{"formula": "ordered MnS₀.₅Te₀.₅", "sg": "Pmc2₁", "xc": "r2SCAN", "net magnetic moment μ [Bohr magnetons per atom]": 2.50}
{"formula": "TaMoO₄ (tantalum molybdenum oxide)", "sg": "I4₁md", "case": "transition: Néel", "xc": "HSE06 fit to orders", "mean-field Néel temperature T_N from HSE06 energy mapping [K]": 89, "Curie-Weiss temperature from HSE06 energy mapping [K]": -211, "magnon bandwidth from HSE06 energy mapping [meV]": 21}
{"formula": "zinc telluride", "sg": "Pmmn", "xc": "r2SCAN+rVV10", "energy above the hull (EAH) [meV atom⁻¹]": 108, "cohesive energy E_c [eV atom⁻¹]": 2.52, "D_calc [g/cm3]": 5.35, "ΔE_f with SOC [eV atom⁻¹]": -0.417, "experiment": "ZnTe (F-43m): cohesive energy 109 kcal/mol, formation enthalpy -30 kcal/mol (298 K); ZnTe (cubic, F-43m): density 5.51 g/cm³ (298 K)"}